Computed values

[r2SCAN] Ti5WMn6 (Cmmm, No. 65): G = 60.3 GPa, Young's modulus of elasticity = 161 GPa, Poisson coefficient = 0.33, theoretical density = 7.84 g/cm^3, bulk modulus B = 157 GPa, universal anisotropy factor A_U = 0.88
[r2SCAN] Rb3BiO3 (P213, No. 198): G = 8.7 GPa, Young's modulus of elasticity = 22.7 GPa, Poisson coefficient = 0.30, theoretical density = 5.03 g/cm^3, bulk modulus B = 19.4 GPa, universal anisotropy factor A_U = 0.15
[r2SCAN] HfRhAl (P-62m, No. 189): G = 52.4 GPa, Young's modulus of elasticity = 142 GPa, Poisson coefficient = 0.36, theoretical density = 10.2 g/cm^3, bulk modulus B = 166 GPa, universal anisotropy factor A_U = 2.1
[r2SCAN] LaMnRhP2 (I-4m2, No. 119): G = 40.1 GPa, Young's modulus of elasticity = 106 GPa, Poisson coefficient = 0.32, theoretical density = 6.67 g/cm^3, bulk modulus B = 96.4 GPa, universal anisotropy factor A_U = 0.88
[r2SCAN] Ba4Ti3O10 (Fmm2, No. 42): G = 56 GPa, Young's modulus of elasticity = 143 GPa
[r2SCAN+U] ganomalite (Ca5Pb9MnSi9O33): G = 33.2 GPa, Young's modulus of elasticity = 81.1 GPa, Poisson coefficient = 0.22, theoretical density = 5.66 g/cm^3, bulk modulus B = 45.6 GPa, universal anisotropy factor A_U = 0.45 [experiment: density 5.69 g/cm³ (ganomalite, calculated from unit cell, X-ray cell)]
[r2SCAN] RbLiTiF6 (P312, No. 149): G = 13 GPa, Young's modulus of elasticity = 35 GPa
[r2SCAN+U] V2SiO4 (Pnma, No. 62): G = 68.9 GPa, Young's modulus of elasticity = 178 GPa, Poisson coefficient = 0.29, theoretical density = 4.16 g/cm^3, bulk modulus B = 140 GPa, universal anisotropy factor A_U = 0.33
[r2SCAN] Sc4AgZn5 (P4/mmm, No. 123): G = 49.6 GPa, Young's modulus of elasticity = 125 GPa, Poisson coefficient = 0.26, theoretical density = 5.73 g/cm^3, bulk modulus B = 85.8 GPa, universal anisotropy factor A_U = 1.1
[r2SCAN] BiIn2IrO8 (Cmmm): G = 72.8 GPa, Young's modulus of elasticity = 192 GPa, Poisson coefficient = 0.31, theoretical density = 8.28 g/cm^3, bulk modulus B = 165 GPa, universal anisotropy factor A_U = 2.5
[r2SCAN] Ba2MgAg3In4 (P-4m2, No. 115): G = 15.6 GPa, Young's modulus of elasticity = 41.9 GPa, Poisson coefficient = 0.35, theoretical density = 6.53 g/cm^3, bulk modulus B = 45.0 GPa, universal anisotropy factor A_U = 0.69
[r2SCAN] Y5ZrRu6 (Immm): G = 55.9 GPa, Young's modulus of elasticity = 147 GPa, Poisson coefficient = 0.31, theoretical density = 8.28 g/cm^3, bulk modulus B = 129 GPa, universal anisotropy factor A_U = 0.52
[r2SCAN] Sc4Pd3Pt2 (C2/m, No. 12): G = 34.5 GPa, Young's modulus of elasticity = 95.1 GPa, Poisson coefficient = 0.38, theoretical density = 9.47 g/cm^3, bulk modulus B = 131 GPa, universal anisotropy factor A_U = 1.9
[r2SCAN] BaNdInO4 (P21/c, No. 14): G = 48.3 GPa, Young's modulus of elasticity = 127 GPa, Poisson coefficient = 0.31, theoretical density = 6.83 g/cm^3, bulk modulus B = 110 GPa, universal anisotropy factor A_U = 0.41
[r2SCAN] NiPtZn2 (P4/mmm, No. 123): G = 69.6 GPa, Young's modulus of elasticity = 185 GPa, Poisson coefficient = 0.33, theoretical density = 12.3 g/cm^3, bulk modulus B = 182 GPa, universal anisotropy factor A_U = 1.1
[r2SCAN] MgS (magnesium sulphide) (F-43m, No. 216): G = 21 GPa, Young's modulus of elasticity = 57 GPa
[r2SCAN] Cu6GaGe (P-6m2, No. 187): G = 52.3 GPa, Young's modulus of elasticity = 140 GPa, Poisson coefficient = 0.34, theoretical density = 8.87 g/cm^3, bulk modulus B = 146 GPa, universal anisotropy factor A_U = 0.09
[r2SCAN+rVV10] NbS2F2 (P-1): G = 23.8 GPa, Young's modulus of elasticity = 60.2 GPa, Poisson coefficient = 0.26, theoretical density = 3.91 g/cm^3, bulk modulus B = 28.9 GPa, universal anisotropy factor A_U = 7.5
[r2SCAN] pyrochlore Ca2Ir2O7: G = 89 GPa
[r2SCAN+rVV10] C9H9ClCuN5 (P-1, No. 2): G = 9.5 GPa, Young's modulus of elasticity = 24.8 GPa, Poisson coefficient = 0.31, theoretical density = 1.88 g/cm^3, bulk modulus B = 14.2 GPa, universal anisotropy factor A_U = 10
[r2SCAN] Th7Ge2S6 (Fm-3m): G = 46 GPa, Young's modulus of elasticity = 118 GPa
[r2SCAN] Sr2Rh3Ir2B4 (Fmmm, No. 69): G = 93.8 GPa, Young's modulus of elasticity = 238 GPa, Poisson coefficient = 0.27, theoretical density = 9.59 g/cm^3, bulk modulus B = 169 GPa, universal anisotropy factor A_U = 0.28
[r2SCAN] YAgGe (F-43m, No. 216): G = 32.3 GPa, Young's modulus of elasticity = 85.7 GPa, Poisson coefficient = 0.33, theoretical density = 6.57 g/cm^3, bulk modulus B = 83.3 GPa, universal anisotropy factor A_U = 0.38
[r2SCAN] ScNiCuIn (F-43m, No. 216): G = 53.0 GPa, Young's modulus of elasticity = 138 GPa, Poisson coefficient = 0.31, theoretical density = 7.51 g/cm^3, bulk modulus B = 120 GPa, universal anisotropy factor A_U = 0.95
[r2SCAN] GdB12 (gadolinium dodecaboride) (Fm-3m, No. 225): G = 213 GPa, Young's modulus of elasticity = 483 GPa, Poisson coefficient = 0.14, theoretical density = 4.50 g/cm^3, bulk modulus B = 221 GPa, universal anisotropy factor A_U = 0.18 [experiment: density 4.475 g/cm³ (cubic)]
[r2SCAN] Li2CdO2 (P-3m1, No. 164): G = 56 GPa, Young's modulus of elasticity = 143 GPa
[r2SCAN] HfPtCuIn (F-43m, No. 216): G = 39.9 GPa, Young's modulus of elasticity = 111 GPa, Poisson coefficient = 0.39, theoretical density = 13.5 g/cm^3, bulk modulus B = 163 GPa, universal anisotropy factor A_U = 5.2
[r2SCAN+rVV10] La6PdTe5 (C2/m): G = 26.5 GPa, Young's modulus of elasticity = 69.1 GPa, Poisson coefficient = 0.30, theoretical density = 6.63 g/cm^3, bulk modulus B = 58.3 GPa, universal anisotropy factor A_U = 1.4
[r2SCAN] Fe4NiGa2 (R-3m, No. 166): G = 75.3 GPa, Young's modulus of elasticity = 195 GPa, Poisson coefficient = 0.30, theoretical density = 8.29 g/cm^3, bulk modulus B = 160 GPa, universal anisotropy factor A_U = 2.0
[r2SCAN] MoMnAlC (P-3m1): G = 106 GPa, Young's modulus of elasticity = 264 GPa, Poisson coefficient = 0.24, theoretical density = 6.42 g/cm^3, bulk modulus B = 169 GPa, universal anisotropy factor A_U = 0.17
[r2SCAN] La2NiIr (Amm2, No. 38): G = 19.3 GPa, Young's modulus of elasticity = 53.4 GPa, Poisson coefficient = 0.38, theoretical density = 9.38 g/cm^3, bulk modulus B = 73.5 GPa, universal anisotropy factor A_U = 0.97
[r2SCAN] Ti3V3Pd2 (Pmm2, No. 25): G = 72.0 GPa, Young's modulus of elasticity = 187 GPa, Poisson coefficient = 0.30, theoretical density = 7.10 g/cm^3, bulk modulus B = 154 GPa, universal anisotropy factor A_U = 0.14